First-principles data

Ba₂Rh₃PdBi₄ (P4̄m2)
functional: r²SCAN+rVV10
mean Bader charge (Ba): 1.27 e
mean Bader charge (Rh): -0.71 e
mean Bader charge (Pd): -0.53 e
mean Bader charge (Bi): 0.03 e

SrAg₂AuIn (Imm2)
functional: r²SCAN
mean Bader charge (Sr): 1.44 e
mean Bader charge (Ag): -0.37 e
mean Bader charge (Au): -1.02 e
mean Bader charge (In): 0.32 e

Y3CBi (Cmcm)
functional: r²SCAN
mean Bader charge (Y): 1.45 e
mean Bader charge (C): -2.42 e
mean Bader charge (Bi): -1.93 e

Tl₄Si₅O₁₂ (C2/c)
functional: r²SCAN
mean Bader charge (Tl): 0.76 e
mean Bader charge (Si): 3.34 e
mean Bader charge (O): -1.65 e

ScHf₅P₆ (C2/m)
functional: r²SCAN
mean Bader charge (Sc): 1.63 e
mean Bader charge (Hf): 1.82 e
mean Bader charge (P): -1.79 e

Pd3AuGa2 (Ibam)
functional: r²SCAN
mean Bader charge (Pd): -0.29 e
mean Bader charge (Au): -0.40 e
mean Bader charge (Ga): 0.63 e

ordered NbGa₀.₅Al₀.₅ (P2₁/m)
functional: r²SCAN
mean Bader charge (Nb): 0.57 e
mean Bader charge (Ga): -1.55 e
mean Bader charge (Al): 0.41 e

Ba₂Ti₇O₁₆ (R3̄)
functional: r²SCAN
mean Bader charge (Ba): 1.55 e
mean Bader charge (Ti): 2.34 e
mean Bader charge (O): -1.22 e

CrGeRuO6 (P42nm)
functional: r²SCAN+U
mean Bader charge (Cr): 1.96 e
mean Bader charge (Ge): 2.58 e
mean Bader charge (Ru): 2.15 e
mean Bader charge (O): -1.12 e

NpCl₃F (C2/m)
functional: r²SCAN+rVV10
mean Bader charge (Np): 2.44 e
mean Bader charge (Cl): -0.60 e
mean Bader charge (F): -0.63 e

Mn₂VO₄(OH) (Pnma)
functional: r²SCAN+U
mean Bader charge (Mn): 1.59 e
mean Bader charge (V): 2.28 e
mean Bader charge (O): -1.22 e
mean Bader charge (H): 0.62 e

Pu(BH4)2 (R-3m)
functional: r²SCAN
mean Bader charge (Pu): 1.60 e
mean Bader charge (B): 1.81 e
mean Bader charge (H): -0.65 e